[r2SCAN+rVV10] film of niobium (110) on tin niobate (001): shortest distance across = 2.09 Å, interface dipole = -0.255 eV